Simulation summary

Within r2SCAN meta-GGA, BaPd2Zn3 in Cmcm is found to have a reflectivity for light of wavelength 450 nm of 56 %, a reflectivity for light of wavelength 550 nm of 61 %, a reflectivity for light of wavelength 633 nm of 62 % and a reflectivity for light of wavelength 650 nm of 61 %. Ti₃SnCN in P3̄m1, #164 was studied in r2SCAN meta-GGA, where its reflectivity for light of wavelength 450 nm equals 47 %, its reflectivity for light of wavelength 550 nm equals 49 %, its reflectivity for light of wavelength 633 nm equals 55 % and its reflectivity for light of wavelength 650 nm equals 55 %. Within r2SCAN meta-GGA, EuRu2P2 in I4/mmm is found to have a reflectivity for light of wavelength 450 nm of 44 %, a reflectivity for light of wavelength 550 nm of 41 %, a reflectivity for light of wavelength 633 nm of 44 % and a reflectivity for light of wavelength 650 nm of 44 %. Nb₄AuC₂Se in P6̄m2, #187 was studied in r2SCAN meta-GGA, where its reflectivity for light of wavelength 450 nm equals 50 %, its reflectivity for light of wavelength 550 nm equals 51 %, its reflectivity for light of wavelength 633 nm equals 53 % and its reflectivity for light of wavelength 650 nm equals 54 %. ScCu in Cmcm was studied in r2SCAN meta-GGA, where its reflectivity for light of wavelength 450 nm equals 40 %, its reflectivity for light of wavelength 550 nm equals 52 %, its reflectivity for light of wavelength 633 nm equals 64 % and its reflectivity for light of wavelength 650 nm equals 65 %. Pt₄Cu₃Ga₂ in C2/m, #12 was studied in r2SCAN meta-GGA, where its reflectivity for light of wavelength 450 nm equals 49 %, its reflectivity for light of wavelength 550 nm equals 60 %, its reflectivity for light of wavelength 633 nm equals 65 % and its reflectivity for light of wavelength 650 nm equals 65 %. Ca4Ag2Zn in R-3m was studied in r2SCAN meta-GGA, where its reflectivity for light of wavelength 450 nm equals 43 %, its reflectivity for light of wavelength 550 nm equals 63 %, its reflectivity for light of wavelength 633 nm equals 77 % and its reflectivity for light of wavelength 650 nm equals 77 %. Sc₄ZrSb₅ in Immm, #71 was studied in r²SCAN+rVV10, where its reflectivity for light of wavelength 450 nm equals 45 %, its reflectivity for light of wavelength 550 nm equals 44 %, its reflectivity for light of wavelength 633 nm equals 44 % and its reflectivity for light of wavelength 650 nm equals 44 %. Rh5Be6Zn in Immm was studied in r2SCAN meta-GGA, where its reflectivity for light of wavelength 450 nm equals 52 %, its reflectivity for light of wavelength 550 nm equals 51 %, its reflectivity for light of wavelength 633 nm equals 51 % and its reflectivity for light of wavelength 650 nm equals 51 %. Ba₃Pt₂In₉ in Immm, #71 was studied in r2SCAN meta-GGA, where its reflectivity for light of wavelength 450 nm equals 55 %, its reflectivity for light of wavelength 550 nm equals 57 %, its reflectivity for light of wavelength 633 nm equals 58 % and its reflectivity for light of wavelength 650 nm equals 58 %. Within r2SCAN meta-GGA, V₂WRu₉ in R3m, #160 is found to have a reflectivity for light of wavelength 450 nm of 69 %, a reflectivity for light of wavelength 550 nm of 67 %, a reflectivity for light of wavelength 633 nm of 67 % and a reflectivity for light of wavelength 650 nm of 67 %. Within r2SCAN meta-GGA, BaRhCuSb2 in P4/nmm is found to have a reflectivity for light of wavelength 450 nm of 30 %, a reflectivity for light of wavelength 550 nm of 32 %, a reflectivity for light of wavelength 633 nm of 41 % and a reflectivity for light of wavelength 650 nm of 42 %. Ca₂Cu₃ZnP₄ in P4̄m2, #115 was studied in r2SCAN meta-GGA, where its reflectivity for light of wavelength 450 nm equals 40 %, its reflectivity for light of wavelength 550 nm equals 37 %, its reflectivity for light of wavelength 633 nm equals 32 % and its reflectivity for light of wavelength 650 nm equals 32 %. CaIrGa4 in Cmcm was studied in r2SCAN meta-GGA, where its reflectivity for light of wavelength 450 nm equals 57 %, its reflectivity for light of wavelength 550 nm equals 62 %, its reflectivity for light of wavelength 633 nm equals 63 % and its reflectivity for light of wavelength 650 nm equals 63 %. Within r2SCAN meta-GGA, WRh₂Ir in Cmcm, #63 is found to have a reflectivity for light of wavelength 450 nm of 65 %, a reflectivity for light of wavelength 550 nm of 62 %, a reflectivity for light of wavelength 633 nm of 61 % and a reflectivity for light of wavelength 650 nm of 60 %. NbRhPtZn in I4̄m2, #119 was studied in r2SCAN meta-GGA, where its reflectivity for light of wavelength 450 nm equals 56 %, its reflectivity for light of wavelength 550 nm equals 54 %, its reflectivity for light of wavelength 633 nm equals 51 % and its reflectivity for light of wavelength 650 nm equals 51 %. Within r2SCAN meta-GGA, VMnIrGa in I4̄m2, #119 is found to have a reflectivity for light of wavelength 450 nm of 56 %, a reflectivity for light of wavelength 550 nm of 56 %, a reflectivity for light of wavelength 633 nm of 52 % and a reflectivity for light of wavelength 650 nm of 53 %. Within r2SCAN meta-GGA, CaRh₃GaSi in P6̄m2, #187 is found to have a reflectivity for light of wavelength 450 nm of 52 %, a reflectivity for light of wavelength 550 nm of 66 %, a reflectivity for light of wavelength 633 nm of 63 % and a reflectivity for light of wavelength 650 nm of 63 %. Sc₄GePTe₂ in P2/m, #10 was studied in r2SCAN meta-GGA, where its reflectivity for light of wavelength 450 nm equals 36 %, its reflectivity for light of wavelength 550 nm equals 36 %, its reflectivity for light of wavelength 633 nm equals 42 % and its reflectivity for light of wavelength 650 nm equals 42 %. YMg₂Pd₄Zn in R3̄m, #166 was studied in r2SCAN meta-GGA, where its reflectivity for light of wavelength 450 nm equals 43 %, its reflectivity for light of wavelength 550 nm equals 59 %, its reflectivity for light of wavelength 633 nm equals 65 % and its reflectivity for light of wavelength 650 nm equals 65 %. Within r2SCAN meta-GGA, Au₃Cd₅ in I4/mcm, #140 is found to have a reflectivity for light of wavelength 450 nm of 80 %, a reflectivity for light of wavelength 550 nm of 81 %, a reflectivity for light of wavelength 633 nm of 82 % and a reflectivity for light of wavelength 650 nm of 82 %. Within r2SCAN meta-GGA, ZrTi₂B₆ in P6/mmm, #191 is found to have a reflectivity for light of wavelength 450 nm of 49 %, a reflectivity for light of wavelength 550 nm of 55 %, a reflectivity for light of wavelength 633 nm of 56 % and a reflectivity for light of wavelength 650 nm of 56 %. YNiPb in Pnma, #62 was studied in r2SCAN meta-GGA, where its reflectivity for light of wavelength 450 nm equals 43 %, its reflectivity for light of wavelength 550 nm equals 44 %, its reflectivity for light of wavelength 633 nm equals 46 % and its reflectivity for light of wavelength 650 nm equals 47 %. Within r²SCAN+rVV10, Bi₄CuTe₇ in P3̄m1, #164 is found to have a reflectivity for light of wavelength 450 nm of 68 %, a reflectivity for light of wavelength 550 nm of 63 %, a reflectivity for light of wavelength 633 nm of 63 % and a reflectivity for light of wavelength 650 nm of 63 %. Within r2SCAN meta-GGA, Hf₂GaN in P6₃/mmc, #194 is found to have a reflectivity for light of wavelength 450 nm of 56 %, a reflectivity for light of wavelength 550 nm of 52 %, a reflectivity for light of wavelength 633 nm of 50 % and a reflectivity for light of wavelength 650 nm of 51 %. Within r2SCAN meta-GGA, Pd14ZnAl in P4/mmm is found to have a reflectivity for light of wavelength 450 nm of 61 %, a reflectivity for light of wavelength 550 nm of 67 %, a reflectivity for light of wavelength 633 nm of 69 % and a reflectivity for light of wavelength 650 nm of 70 %. HfTi3N2 in Amm2 was studied in r2SCAN meta-GGA, where its reflectivity for light of wavelength 450 nm equals 48 %, its reflectivity for light of wavelength 550 nm equals 49 %, its reflectivity for light of wavelength 633 nm equals 48 % and its reflectivity for light of wavelength 650 nm equals 48 %. Within r2SCAN meta-GGA, Pt₄AgZn₈ in Pmm2, #25 is found to have a reflectivity for light of wavelength 450 nm of 54 %, a reflectivity for light of wavelength 550 nm of 61 %, a reflectivity for light of wavelength 633 nm of 65 % and a reflectivity for light of wavelength 650 nm of 66 %. Within r²SCAN+rVV10, CaZrBi in I4/mmm, #139 is found to have a reflectivity for light of wavelength 450 nm of 37 %, a reflectivity for light of wavelength 550 nm of 34 %, a reflectivity for light of wavelength 633 nm of 34 % and a reflectivity for light of wavelength 650 nm of 36 %. Within r2SCAN meta-GGA, La₂Ni₄Ga₅ in Fmmm, #69 is found to have a reflectivity for light of wavelength 450 nm of 47 %, a reflectivity for light of wavelength 550 nm of 50 %, a reflectivity for light of wavelength 633 nm of 49 % and a reflectivity for light of wavelength 650 nm of 50 %. CrMnRuSi in F4̄3m, #216 was studied in r2SCAN meta-GGA, where its reflectivity for light of wavelength 450 nm equals 46 %, its reflectivity for light of wavelength 550 nm equals 48 %, its reflectivity for light of wavelength 633 nm equals 49 % and its reflectivity for light of wavelength 650 nm equals 48 %. CaMgRh in P-62m was studied in r2SCAN meta-GGA, where its reflectivity for light of wavelength 450 nm equals 58 %, its reflectivity for light of wavelength 550 nm equals 55 %, its reflectivity for light of wavelength 633 nm equals 60 % and its reflectivity for light of wavelength 650 nm equals 62 %.